DFT results

With r2SCAN+rVV10, we obtain for C10H14O2 in Cc a conventional cell volume (Z = 4) of 843.4 Å³.